{"compound": "Li2NbSbO6", "space_group": "P-1", "method": "r2SCAN", "energy above competing phases [meV/atom]": 32}